DFT results

PET-OMat-S (machine-learned potential) run on MgPb₅Se₃Te₃ (P3m1) finished: conventional cell volume (Z = 1) = 372.8 Å³
r2SCAN+rVV10 run on molybdenum tantalum sulfide (Mo₂TaS₆) (C2/m) finished: conventional cell volume (Z = 2) = 342.2 Å³, volume per atom = 19.01 Å³
GGA-PBE run on Cu6SnSb (Pmm2) finished: conventional cell volume (8 atoms) = 118.8 Å³
RPBE run on BaMg4 (I4/mmm) finished: conventional cell volume = 332.5 Å³, number of formula units Z = 2
r2SCAN+U run on B₂CoCuO₅ (P2₁/c) finished: conventional cell volume (36 atoms) = 358.9 Å³
r2SCAN+rVV10 run on K₃Mg₂NaO₈Si₂ (Pc) finished: conventional cell volume (64 atoms) = 876.8 Å³
r2SCAN meta-GGA run on potassium cobalt oxide (KCo₃O₆) (C2/m) finished: conventional cell volume = 257.2 Å³, number of atoms in the cell = 20, volume per atom = 12.86 Å³
PBE+D2 run on lithium bromide (LiBr) (P6₃/mmc) finished: conventional cell volume (4 atoms) = 78.55 Å³
HISS run on tantalum nickel silicide (TaNi₂Si₂) (Fmmm) finished: conventional cell volume = 248.3 Å³, number of atoms in the cell = 20
r2SCAN+rVV10 run on sodium silver lead chloride (NaAgPb₂Cl₆) (R3) finished: conventional cell volume (hexagonal axes) = 831.3 Å³, number of atoms in the cell = 30
HSE06+D3 run on boron nitride (BN) (P6₃/mmc) finished: conventional cell volume (Z = 2) = 38.00 Å³
optB86b-vdW run on BrLuS (Pmmn) finished: conventional cell volume = 165.7 Å³, number of formula units Z = 2, volume per atom = 27.62 Å³
r2SCAN+D3(BJ) run on rock-salt AgCl (Fm-3m) finished: conventional cell volume (Z = 4) = 166.2 Å³
r2SCAN meta-GGA run on AsSeY₂ (Pmmn) finished: conventional cell volume = 194.7 Å³, number of atoms in the cell = 8
r2SCAN meta-GGA run on Li2BeSiO4 (C2221) finished: conventional cell volume = 287.7 Å³, number of atoms in the cell = 32
r2SCAN+U run on lutetium vanadium oxide (Lu₂VO₅) (P2₁2₁2₁) finished: conventional cell volume = 388.2 Å³, number of atoms in the cell = 32